Computed values

strontium selenite (SrSeO3) (Pnma, #62) by r²SCAN → K0 56 GPa
Pt2Cu5Ni (I4/mmm, #139), under biaxial strain of +2% in the (100) plane by EAM (force field) (remark: without LO-TO splitting) → maximum zone-center phonon frequency (no LO-TO splitting) 280 1/cm
BaPtZn2 (Cmcm) by r²SCAN → C44 18.5 GPa, C55 34.8 GPa, C66 18.7 GPa
AmAgZnP2 (P3m1, #156) by r²SCAN → absorption cross section per unit volume of a small sphere in water from 400 to 700 nm 9.6 μm²/μm³, absorption cross section per unit volume of a small sphere in water from 700 to 1350 nm 7.8 μm²/μm³
Nb2RuMo4 (R3m, #160) by r²SCAN → ρ_calc 9.981 g/cm³, nearest-neighbor distance averaged over all atoms 2.731 angstrom, lattice constant a 4.478 angstrom, c 19.28 angstrom, average nearest-neighbor distance at the 8-coordinate Ru site 2.753 angstrom
ZrNbMo (Imma, #74) by optB86b-vdW (remark: doubtful: it includes the strain energy of another functional's geometry) → heat of formation -0.1 eV per atom
Pbam Bi2Al4O9(010) on Fd-3m Ge(110), fit 2 by r2SCAN+rVV10 → work of separation W_sep 0.587 J/m2, shortest nearest-neighbour distance across the interface 1.93 angstrom, interface dipole potential -1.41 eV
HfNbC2 (R-3m, #166), under biaxial strain of +2% in the (11-20) plane by GGA-PBEsol (remark: doubtful: the average over energy may be far from the value at the Fermi level itself, and can even change the other way) → DOS near EF (about ±0.2 eV) 0.327 states/eV per atom
BaCaZnSb2 (Cmc21, #36), 300 K by r2SCAN+rVV10 → wavenumber below which vibrational modes carry 50% of the heat current 43 1/cm, wavenumber below which vibrational modes carry 90% of the heat current 110 1/cm
SrPdN (P42/mmc, #131) by r²SCAN → L* 56, CIE 1976 a* coordinate 12, yellowness (b*) 2, C* 12
Sr10Si10O (Immm, #71) by r²SCAN → main component Vzz of the EFG tensor at O -3.71 ×10²¹ V/m², EFG asymmetry parameter η at the O site 0.67, abs(CQ) for O 2.30 MHz, highest-frequency O NQR line 0.641 MHz
CaAl12Si4O27 (P-3), at 300 K by r²SCAN → lattice thermal conductivity (kL) 9.1 W m-1 K-1, lattice contribution to thermal conductivity in the isotopically pure limit 9.2 W m-1 K-1, lattice thermal conductivity including grain-boundary scattering (100 nm grains) 6.3 W m-1 K-1, phonon thermal diffusivity 3.1 mm²/s, ρc_v 2.92 MJ/(m³ K), heat-capacity-weighted anharmonic phonon linewidth as a percentage of frequency 1.0
RhCu2Zn5 (C2/m, #12), neutral rhodium-on-zinc antisite (next to 4 Cu, 2 Rh and 6 Zn), cell size N_atoms = 32 by HSE → DOS near EF (about ±0.4 eV) 0.232 states/eV per atom
Rb2K3NaCl6 (C2/m, #12) by r2SCAN+rVV10 → energy above the ground-state hull 26 meV atom⁻¹, cohesive energy (E_coh) 3.36 eV per atom, ρ_calc 2.38 g/cm³
Pnnm InS(010) on F-43m CdSe(110) by r2SCAN+rVV10 with HSE06 band edges → valence-band offset (InS minus CdSe) 0.22 eV, conduction-band offset (InS minus CdSe) 0.72 eV
I41/amd BaCu2O2(001) on F-43m GaAs(100) by r2SCAN+rVV10 → work of separation W_sep 1.73 J/m2, shortest nearest-neighbour distance across the interface 1.79 angstrom, interface dipole potential -1.75 eV
CLYB (Cs2LiYBr6) (Fm-3m, #225) by HSE → theoretical minimum direct band gap 5.28 eV, theoretical Eg^SOC 5.16 eV, theoretical spin-orbit-corrected direct band-gap energy 5.16 eV; vs observed: band gap 5.7 eV
Ni5CuZn4 (P4/mmm, #123) by r²SCAN → bare plasma frequency ωpl 5.15 eV, root-mean-square Fermi velocity 5.17 ×10⁵ m/s, ρ·λ 10.5 ×10⁻¹⁶ Ω m², minimum plasma energy ħω_p 4.55 eV, highest plasma frequency ωp in any direction 5.43 eV, resistivity × MFP along the best axis 8.88 ×10⁻¹⁶ Ω m²
tungsten dioxydibromide (WO2Br2) (Cc, #9) by HSE → theoretical E_gap 2.0 eV
B1 cesium bromide by r²SCAN → G_VRH 5.40 GPa, Young's modulus E in the Hill approximation 14.11 GPa, energy relative to the CsCl-type phase 5.43 meV atom⁻¹, polycrystalline Poisson's ratio ν (Hill average) 0.307, polycrystalline longitudinal sound velocity 2.318 km s⁻¹; vs observed: CsBr (CsCl structure, Pm-3m): Poisson's ratio 0.259 (300 K, Hill average of single-crystal constants, ultrasonic pulse); CsBr (CsCl type, Pm-3m): longitudinal speed of sound 2.491 km/s (single crystal, 286 K, Hill average of single-crystal constants, ultrasonic pulse); CsBr (Pm-3m): Young's modulus 23.4 GPa (polycrystal, 220 K, Hill average computed from single-crystal elastic constants); CsBr (cubic, Pm-3m): shear modulus 8.8 GPa (293 K, polycrystal average from single-crystal data)
SnGe(PO4)2 (C2/m) by r²SCAN → main component Vzz of the EFG tensor at Sn -8.18 ×10²¹ V/m², EFG asymmetry parameter η at the Sn site 0.41, main component Vzz of the EFG tensor at Ge -4.10 ×10²¹ V/m², EFG asymmetry parameter η at the Ge site 0.37, abs(CQ) for Ge 19.4 MHz, highest-frequency Ge NQR line 3.21 MHz
Pt2Cu (Fd-3m) by HSE → atomic volume 16 Å^3/atom
Cs2NaInF6 (Fm-3m) by r²SCAN → B/G ratio 1.85, longitudinal wave velocity 3.77 km s⁻¹, shear wave velocity 2.12 km s⁻¹, Debye-averaged speed of sound 2.35 km s⁻¹, Debye temp. 270 K, minimum lattice thermal conductivity 0.66 W m-1 K-1
B2 cesium chloride by r2SCAN+rVV10 → longitudinal velocity of sound 3.06 km s⁻¹, transverse speed of sound 1.77 km s⁻¹, Debye temp. 181 K; vs observed: longitudinal speed of sound 2.82 km/s (CsCl type, 286 K, Hill average from single-crystal constants, ultrasonic pulse), transverse speed of sound 1.576 km/s (CsCl type, 293 K, Hill average from single-crystal constants, ultrasonic pulse), Debye temperature 175 K